Simulation summary

PBE gives tetragonal Bi1 Nb1 (I4_1md) a unit cell volume (Z = 4) of 185.6 Å³.

r²SCAN gives orthorhombic B4 Ca2 Ni1 Rh4 (Fmmm) a unit cell volume (44 atoms) of 573.3 Å³ and a volume per atom of 13.03 Å³.

r²SCAN+SOC predicts that cubic H6 Os1 Sr2 (Fm-3m) has a unit cell volume of 441.8 Å³ and a number of atoms in the cell of 36.

PET-OMat-S (machine-learned potential) predicts that triclinic Ni1 Pd1 Pt2 Zr4 (P1) has a unit cell volume of 149.2 Å³, a number of atoms in the cell of 8 and a volume per atom of 18.65 Å³.